First-principles data

triclinic CoLiF₆ [P1̄]
functional: r2SCAN+U
conduction-band density-of-states effective mass: 16 mₑ
effective conduction band density of states (300 K): 1.6e+21 cm^-3
splitting between the lowest CB and the next like-spin CB: 0.01 eV
valence-band hole effective mass: 9.5 mₑ
DOS effective mass m*_DOS (holes): 13 mₑ
Nv at 300 K: 1.2e+21 cm^-3

monoclinic CoCaF₅ [Cm]
functional: r2SCAN+U
conduction-band density-of-states effective mass: 43 mₑ
effective conduction band density of states (300 K): 7e+21 cm^-3
splitting between the lowest CB and the next like-spin CB: 0.08 eV
valence-band hole effective mass: 31 mₑ
DOS effective mass m*_DOS (holes): 23 mₑ
Nv at 300 K: 2.8e+21 cm^-3

monoclinic PuScLi₂Te₄ [P2/m]
functional: r2SCAN+rVV10
conduction-band density-of-states effective mass: 9.5 mₑ
effective conduction band density of states (300 K): 7.3e+20 cm^-3
splitting between the lowest CB and the next like-spin CB: 0.00 eV
valence-band hole effective mass: 0.48 mₑ
DOS effective mass m*_DOS (holes): 0.58 mₑ
Nv at 300 K: 1.1e+19 cm^-3

ZnV2Te2O10 [P-1]
functional: r²SCAN
conduction-band density-of-states effective mass: 9.1 mₑ
effective conduction band density of states (300 K): 6.9e+20 cm^-3
CB1–CB2 separation: 0.15 eV
valence-band hole effective mass: 1.6 mₑ
DOS effective mass m*_DOS (holes): 2.3 mₑ
Nv at 300 K: 9e+19 cm^-3